Computed values

With DFT (r2SCAN), we obtain for monoclinic lithium boron nitride (Li3BN2) (P2_1/c) a B/G ratio of 1.77, a longitudinal elastic wave velocity (v_l) of 8.04 km/s, a shear sound velocity of 4.56 km/s, a Debye sound velocity v_D of 5.07 km/s, a T_Debye of 719 K and a minimal lattice thermal conductivity (k_min) of 2.2 W m-1 K-1.
Calculations on tetragonal Sc-Pd compound Sc3Pd2 (P4/mbm) with DFT (r2SCAN) (remark: metallic, and in good metals electrons carry most of the heat) yield a B/G ratio of 6.03, a longitudinal elastic wave velocity (v_l) of 4.56 km/s, a shear sound velocity of 1.68 km/s, a Debye sound velocity v_D of 1.91 km/s, a T_Debye of 210 K and a minimal lattice thermal conductivity (k_min) of 0.60 W m-1 K-1.
With DFT (r2SCAN), we obtain for trigonal Zr-Ni-Al compound Zr2Ni6Al (P-3m1) (remark: metallic, and in good metals electrons carry most of the heat) a B/G ratio of 3.93, a longitudinal elastic wave velocity (v_l) of 5.54 km/s, a shear sound velocity of 2.42 km/s, a Debye sound velocity v_D of 2.73 km/s, a T_Debye of 343 K and a minimal lattice thermal conductivity (k_min) of 1.0 W m-1 K-1.
Calculations on trigonal Ta-V-W compound Ta3V2W4 (P-3m1) with DFT (r2SCAN) (remark: metallic, and in good metals electrons carry most of the heat) yield a B/G ratio of 4.17, a longitudinal elastic wave velocity (v_l) of 4.47 km/s, a shear sound velocity of 1.90 km/s, a Debye sound velocity v_D of 2.15 km/s, a T_Debye of 255 K and a minimal lattice thermal conductivity (k_min) of 0.73 W m-1 K-1.